Cd3ZnSn2SSe5 (P3m1); RPBE; unit cell volume (12 atoms) 385.5 Å³
Sn15MoGe16Si31N (P1); r2SCAN; unit cell volume 1508 Å³; number of formula units Z 1
BiTeF (P63mc); PET-MAD-S 1.6 (machine-learned potential); unit cell volume 168.4 Å³; number of formula units Z 2
GaInS2 (P-3m1); r2SCAN+rVV10; unit cell volume 191.2 Å³; number of formula units Z 2
In3PtBa (P4/nmm); PBEsol; unit cell volume (Z = 2) 262.5 Å³
Ga2MoTi3 (P-3m1); r2SCAN; unit cell volume (6 atoms) 93.24 Å³; volume per atom 15.54 Å³
FeLi3F6 (R-3); PBE+U; unit cell volume (hexagonal axes, Z = 6) 654.6 Å³
CdMg2SeS2 (Cmc21); r2SCAN+rVV10; unit cell volume 584.9 Å³; number of formula units Z 4
W4S5Se3 (P3m1); r2SCAN+D3(BJ); unit cell volume 226.5 Å³; number of atoms in the cell 12
Co2NbSi2 (I4/mmm); HSE06; unit cell volume (Z = 2) 123.8 Å³; volume per atom 12.38 Å³
hcp Pt; BEEF-vdW; unit cell volume (2 atoms) 32.10 Å³
KLiCd3O4 (Cm); HSE06; unit cell volume 273.1 Å³; number of atoms in the cell 18